Computed values

* CsRbNa₂Cd₂O₄ [C2, No. 5], (001) biaxial strain, ε = +1.2%: r2SCAN meta-GGA longest distance from Cd to its first shell of neighbours 2.255 Å, strain normal to the (001) plane -1.131 %